Calculated properties

When Y5Ru (C2/m) is calculated with DFT-r2SCAN, the cell volume V is 348.0 Å³ and the number of atoms in the cell is 12.
When HgZn3STe3 (P3m1) is calculated with GAM, the unit cell volume is 244.7 Å³ and the number of formula units Z is 1.